Computed values

compound & space group & method & remark & result \\
\hline
Zr₃AlO & Cmcm & r²SCAN & - & unit cell volume 344.8 Å³; number of atoms in the cell 20 \\
Na₃SbAs₂Br₂ & Fmm2 & PBEsol & - & unit cell volume 821.1 Å³; number of formula units Z 4 \\
TaW₂Ir & P4/nmm & r²SCAN & - & unit cell volume (8 atoms) 129.3 Å³ \\
Pb₂HgSnSe₄ & P2/m & HSE06 & - & volume of the unit cell (8 atoms) 218.3 Å³ \\
Co₃Cu₃Sb₂ & P4̄m2 & r²SCAN & doubtful & unit cell volume 108.6 Å³; number of atoms in the cell 8 \\
RbAlSiO₄ & P6₃ & r²SCAN & - & unit cell volume (Z = 2) 211.5 Å³ \\
YSc₂InN₄ & R3̄m & PBEsol & - & unit-cell volume (hexagonal axes) 295.2 Å³; number of formula units Z 3 \\
Mg₂Cd₂ZnHgO₆ & Cm & r²SCAN & - & unit cell volume (24 atoms) 336.9 Å³ \\
LaRuSi₂ & Cmcm & r²SCAN & - & volume of the conventional unit cell (Z = 4) 307.2 Å³; volume per atom 19.20 Å³ \\
laitakarite (Bi₄Se₃) & - & r²SCAN+rVV10 & - & unit cell volume (hexagonal axes) 643.6 Å³; number of formula units Z 3 \\
lutetium tantalate (LuTaO₄) & Cmc2₁ & PET-MAD-S 1.6+D3(BJ) (machine-learned potential) & - & volume of the unit cell (Z = 4) 305.7 Å³ \\
CeB₃C₃ & Pm3̄n & PBE & - & unit-cell volume (Z = 2) 115.5 Å³ \\